First-principles data

Cu2HgSiTe2Se2 (C2) was studied in r2SCAN+rVV10, where its vibrational free energy (50 K) equals 26 meV/atom, its vibrational free energy (100 K) equals 20 meV/atom, its vibrational free energy (200 K) equals -6 meV/atom, its vibrational free energy (298 K) equals -42 meV/atom, its vibrational free energy (600 K) equals -196 meV/atom and its vibrational free energy (1000 K) equals -461 meV/atom.
CuIrSiS4 (Imma) was studied in r²SCAN, where its vibrational free energy (50 K) equals 51 meV/atom, its vibrational free energy (100 K) equals 49 meV/atom, its vibrational free energy (200 K) equals 38 meV/atom, its vibrational free energy (298 K) equals 19 meV/atom, its vibrational free energy (600 K) equals -80 meV/atom and its vibrational free energy (1000 K) equals -269 meV/atom.
AgB3O5 (Pna2_1) was studied in r²SCAN, where its vibrational free energy (50 K) equals 117 meV/atom, its vibrational free energy (100 K) equals 116 meV/atom, its vibrational free energy (200 K) equals 109 meV/atom, its vibrational free energy (298 K) equals 99 meV/atom, its vibrational free energy (600 K) equals 39 meV/atom and its vibrational free energy (1000 K) equals -88 meV/atom.
LaMn3Cr4O12 (Im-3) was studied in r2SCAN+U, where its vibrational free energy (50 K) equals 72 meV/atom, its vibrational free energy (100 K) equals 72 meV/atom, its vibrational free energy (200 K) equals 65 meV/atom, its vibrational free energy (298 K) equals 52 meV/atom, its vibrational free energy (600 K) equals -24 meV/atom and its vibrational free energy (1000 K) equals -179 meV/atom.
PbSeO3 (P21/m) was studied in r2SCAN+rVV10, where its vibrational free energy (50 K) equals 54 meV/atom, its vibrational free energy (100 K) equals 49 meV/atom, its vibrational free energy (200 K) equals 32 meV/atom, its vibrational free energy (298 K) equals 5 meV/atom, its vibrational free energy (600 K) equals -114 meV/atom and its vibrational free energy (1000 K) equals -327 meV/atom.
Within r²SCAN, K2Ca(SO4)2·H2O (P21/m) is found to have a vibrational free energy (50 K) of 111 meV/atom, a vibrational free energy (100 K) of 109 meV/atom, a vibrational free energy (200 K) of 98 meV/atom, a vibrational free energy (298 K) of 80 meV/atom, a vibrational free energy (600 K) of -3 meV/atom and a vibrational free energy (1000 K) of -164 meV/atom.
Within r²SCAN, güggenite (Cu2MgO3) is found to have a vibrational free energy (50 K) of 62 meV/atom, a vibrational free energy (100 K) of 61 meV/atom, a vibrational free energy (200 K) of 52 meV/atom, a vibrational free energy (298 K) of 36 meV/atom, a vibrational free energy (600 K) of -50 meV/atom and a vibrational free energy (1000 K) of -221 meV/atom.
τ4-FeAl3Si2 (Pbcn) was studied in r²SCAN, where its vibrational free energy (50 K) equals 51 meV/atom, its vibrational free energy (100 K) equals 50 meV/atom, its vibrational free energy (200 K) equals 40 meV/atom, its vibrational free energy (298 K) equals 22 meV/atom, its vibrational free energy (600 K) equals -73 meV/atom and its vibrational free energy (1000 K) equals -257 meV/atom.
Au2S (gold(I) sulfide) (Pn-3m) was studied in r²SCAN, where its vibrational free energy (50 K) equals 28 meV/atom, its vibrational free energy (100 K) equals 19 meV/atom, its vibrational free energy (200 K) equals -13 meV/atom, its vibrational free energy (298 K) equals -54 meV/atom, its vibrational free energy (600 K) equals -223 meV/atom and its vibrational free energy (1000 K) equals -507 meV/atom.
Within r²SCAN, BaSrAg2Se2F2 (P4mm) is found to have a vibrational free energy (50 K) of 24 meV/atom, a vibrational free energy (100 K) of 18 meV/atom, a vibrational free energy (200 K) of -8 meV/atom, a vibrational free energy (298 K) of -44 meV/atom, a vibrational free energy (600 K) of -200 meV/atom and a vibrational free energy (1000 K) of -466 meV/atom.
Within r2SCAN+rVV10, C5H9N2O8Tm (C222_1) is found to have a vibrational free energy (50 K) of 184 meV/atom, a vibrational free energy (100 K) of 183 meV/atom, a vibrational free energy (200 K) of 174 meV/atom, a vibrational free energy (298 K) of 161 meV/atom, a vibrational free energy (600 K) of 98 meV/atom and a vibrational free energy (1000 K) of -25 meV/atom.
Within r2SCAN+U, delafossite cuprous chromite is found to have a vibrational free energy (50 K) of 70 meV/atom, a vibrational free energy (100 K) of 68 meV/atom, a vibrational free energy (200 K) of 59 meV/atom, a vibrational free energy (298 K) of 44 meV/atom, a vibrational free energy (600 K) of -40 meV/atom and a vibrational free energy (1000 K) of -206 meV/atom.